First-principles data

When TaO(AsO4) (space group Pnma) is calculated with DFT (r2SCAN), the bulk modulus B is 122 GPa.

We ran DFT-PBEsol on RbKCaSnO4 (space group P2/m) and found that its bulk modulus B is 85 GPa.

We ran r²SCAN+rVV10 on CaSe2 (space group Pa-3) and found that its bulk modulus B is 43 GPa.

When Pb₃Fe₂F₁₂ (space group P1̄, No. 2) is calculated with r²SCAN+U, the bulk modulus B is 42 GPa.